{"formula": "C14 FeBe2", "sg": "P63/mmc", "xc": "r2SCAN", "E_f [eV atom⁻¹]": -0.23}
{"formula": "Cu3Fe6Mn5", "sg": "#99", "xc": "r2SCAN", "E_f [eV atom⁻¹]": 0.11}
{"formula": "CoIn4SnSr", "sg": "#123", "case": "nonmagnetic calculation", "xc": "r2SCAN", "E_f [eV atom⁻¹]": -0.20}
{"formula": "H6Li4Ru", "sg": "#229", "xc": "r2SCAN+rVV10", "E_f [eV atom⁻¹]": -0.47}